Simulation summary

Sr2SCl2 (R-3m) was studied in r2SCAN+D3(BJ), where its unit-cell volume (hexagonal axes, Z = 3) equals 444.3 Å³.